DFT results

According to r2SCAN+rVV10, SrHI (2L) (remark: this method failed a lab check: normal stiffness) has a layer-breathing force constant per unit area (Kz) of 23.6 GPa/nm.